{"formula": "La2PdAg2", "sg": "Amm2", "xc": "r2SCAN", "Ag 4d orbital occupancy per atom": 9.7, "band center ε_4d − E_F of occupied Ag states [eV]": -5.14}
{"formula": "ZrAg9", "sg": "C2/m", "xc": "r2SCAN", "Zr 4d orbital occupancy per atom": 3.2, "band center ε_4d − E_F of occupied Zr states [eV]": -2.23, "Ag 4d orbital occupancy per atom": 9.8, "band center ε_4d − E_F of occupied Ag states [eV]": -4.90}
{"formula": "C2H18F6N8O2Si", "sg": "P-1", "xc": "r2SCAN+rVV10", "N 2p orbital occupancy per atom": 4.0, "DOS-weighted average of E − E_VBM over occupied N 2p states [eV]": -4.71, "H 1s orbital occupancy per atom": 0.4, "DOS-weighted average of E − E_VBM over occupied H 1s states [eV]": -7.16, "F 2p orbital occupancy per atom": 5.6, "DOS-weighted average of E − E_VBM over occupied F 2p states [eV]": -4.06}
{"formula": "TaCuZn", "sg": "I4mm", "xc": "r2SCAN", "Ta 5d orbital occupancy per atom": 4.4, "band center ε_5d − E_F of occupied Ta states [eV]": -2.09, "Cu 3d orbital occupancy per atom": 9.7, "band center ε_3d − E_F of occupied Cu states [eV]": -3.30, "Zn 3d orbital occupancy per atom": 9.9, "band center ε_3d − E_F of occupied Zn states [eV]": -7.38}
{"formula": "FeCr2V3(PO4)6", "sg": "P1", "xc": "r2SCAN+U", "P 3p orbital occupancy per atom": 1.0, "DOS-weighted average of E − E_VBM over occupied P 3p states [eV]": -6.96, "O 2p orbital occupancy per atom": 5.0, "DOS-weighted average of E − E_VBM over occupied O 2p states [eV]": -4.76}
{"formula": "Ta4Nb2C3As3", "sg": "C2/c", "xc": "r2SCAN", "Ta 5d orbital occupancy per atom": 3.9, "band center ε_5d − E_F of occupied Ta states [eV]": -4.15, "Nb 4d orbital occupancy per atom": 4.2, "band center ε_4d − E_F of occupied Nb states [eV]": -3.84, "C 2p orbital occupancy per atom": 3.3, "band center ε_2p − E_F of occupied C states [eV]": -5.14}
{"formula": "LiTiCoGe", "sg": "F-43m", "xc": "r2SCAN", "Ti 3d orbital occupancy per atom": 3.0, "DOS-weighted average of E − E_VBM over occupied Ti 3d states [eV]": -1.50, "Co 3d orbital occupancy per atom": 8.0, "DOS-weighted average of E − E_VBM over occupied Co 3d states [eV]": -1.42, "Ge 4s orbital occupancy per atom": 1.4, "DOS-weighted average of E − E_VBM over occupied Ge 4s states [eV]": -9.19}
{"formula": "ZrP2Se7", "sg": "Fddd", "xc": "r2SCAN+rVV10", "Zr 4d orbital occupancy per atom": 2.7, "DOS-weighted average of E − E_VBM over occupied Zr 4d states [eV]": -2.61, "P 3p orbital occupancy per atom": 3.0, "Se 4p orbital occupancy per atom": 4.3, "DOS-weighted average of E − E_VBM over occupied Se 4p states [eV]": -2.62}
{"formula": "AgMg5S6", "sg": "C2/m", "xc": "r2SCAN", "Ag 4d orbital occupancy per atom": 9.7, "band center ε_4d − E_F of occupied Ag states [eV]": -3.65, "S 3p orbital occupancy per atom": 5.3, "band center ε_3p − E_F of occupied S states [eV]": -2.49}
{"formula": "Ca2LaInN", "sg": "P4/mmm", "xc": "r2SCAN+rVV10", "In 5p orbital occupancy per atom": 2.9, "band center ε_5p − E_F of occupied In states [eV]": -0.68, "N 2p orbital occupancy per atom": 4.5, "band center ε_2p − E_F of occupied N states [eV]": -2.11}
{"formula": "C14H17BF2N4", "sg": "P-1", "xc": "r2SCAN+rVV10", "C 2p orbital occupancy per atom": 2.8, "DOS-weighted average of E − E_VBM over occupied C 2p states [eV]": -5.76, "H 1s orbital occupancy per atom": 0.7, "DOS-weighted average of E − E_VBM over occupied H 1s states [eV]": -6.29, "B 2p orbital occupancy per atom": 1.1, "DOS-weighted average of E − E_VBM over occupied B 2p states [eV]": -7.87}
{"formula": "Rb3La2PuSe6", "sg": "C2/m", "xc": "r2SCAN+rVV10", "Pu 5f orbital occupancy per atom": 5.3, "DOS-weighted average of E − E_VBM over occupied Pu 5f states [eV]": -0.58, "Se 4p orbital occupancy per atom": 4.8, "DOS-weighted average of E − E_VBM over occupied Se 4p states [eV]": -2.11}
{"formula": "(CNS3Br)(AsF6)", "sg": "P-1", "xc": "r2SCAN+rVV10", "N 2p orbital occupancy per atom": 3.3, "DOS-weighted average of E − E_VBM over occupied N 2p states [eV]": -4.54, "S 3p orbital occupancy per atom": 3.5, "DOS-weighted average of E − E_VBM over occupied S 3p states [eV]": -4.29, "Br 4p orbital occupancy per atom": 4.8, "DOS-weighted average of E − E_VBM over occupied Br 4p states [eV]": -2.65}
{"formula": "Rb4AcNp3O12", "sg": "C2/m", "xc": "r2SCAN+U", "Rb 4p orbital occupancy per atom": 5.9, "DOS-weighted average of E − E_VBM over occupied Rb 4p states [eV]": -9.89, "Ac 6d orbital occupancy per atom": 1.1, "DOS-weighted average of E − E_VBM over occupied Ac 6d states [eV]": -3.69, "Ac 5f orbital occupancy per atom": 0.5, "DOS-weighted average of E − E_VBM over occupied Ac 5f states [eV]": -3.02}
{"formula": "C14H10ClP", "sg": "P2_1", "xc": "r2SCAN+rVV10", "C 2p orbital occupancy per atom": 3.1, "H 1s orbital occupancy per atom": 0.7, "DOS-weighted average of E − E_VBM over occupied H 1s states [eV]": -5.50, "P 3p orbital occupancy per atom": 2.7, "Cl 3p orbital occupancy per atom": 5.3, "DOS-weighted average of E − E_VBM over occupied Cl 3p states [eV]": -3.05}
{"formula": "Y3ScSb4", "sg": "Cmmm", "xc": "r2SCAN+rVV10", "Y 4d orbital occupancy per atom": 2.0, "Sc 3d orbital occupancy per atom": 1.7, "band center ε_3d − E_F of occupied Sc states [eV]": -2.05, "Sb 5s orbital occupancy per atom": 1.5, "band center ε_5s − E_F of occupied Sb states [eV]": -9.17, "Sb 5p orbital occupancy per atom": 3.9}